Calculated properties

Task: estimate the r2SCAN meta-GGA result for elpasolite-type AlF6H8N2Na (remark: has imaginary modes).
Answer: most negative vibrational frequency of the lattice -321 cm^-1, frequency of the highest phonon mode 3527 cm^-1 and highest Γ-point LO phonon wavenumber 3522 cm^-1

Task: estimate the r²SCAN+rVV10 result for vacancy-ordered layered perovskite Bi2Br9Cs3 (remark: has imaginary modes).
Answer: most negative vibrational frequency of the lattice -11 cm^-1 and frequency of the highest phonon mode 195 cm^-1

Q: What does r²SCAN+U give for monoclinic CaMnO8P2 (C2/m, #12) (remark: has imaginary modes)?
A: The most negative vibrational frequency of the lattice is -71 cm^-1 and the frequency of the highest phonon mode is 1203 cm^-1.

Task: estimate the r²SCAN+rVV10 result for orthorhombic AlBa2S5Sn (Cmc2_1, #36) (remark: has imaginary modes).
Answer: most negative vibrational frequency of the lattice -119 cm^-1

Q: What does r2SCAN meta-GGA give for rhombohedral Nb3O24P6Sn (R3, #146) (remark: has imaginary modes)?
A: The most negative vibrational frequency of the lattice is -50 cm^-1.

Q: What does r²SCAN+rVV10 give for Ba3GeO (I4/mcm) (remark: has imaginary modes)?
A: The most negative vibrational frequency of the lattice is -26 cm^-1.

Q: What does r²SCAN+rVV10 give for monoclinic S2Se (C2, #5) (remark: has imaginary modes)?
A: The most negative vibrational frequency of the lattice is -25 cm^-1 and the frequency of the highest phonon mode is 447 cm^-1.

Task: estimate the r2SCAN meta-GGA result for ThAu2Ge2 (I4/mmm) (remark: has imaginary modes).
Answer: most negative vibrational frequency of the lattice -46 cm^-1 and frequency of the highest phonon mode 272 cm^-1

Task: estimate the r²SCAN+rVV10 result for monoclinic Au2CaGeS2Se2 (C2, #5) (remark: has imaginary modes).
Answer: most negative vibrational frequency of the lattice -58 cm^-1, frequency of the highest phonon mode 377 cm^-1 and highest Γ-point LO phonon wavenumber 374 cm^-1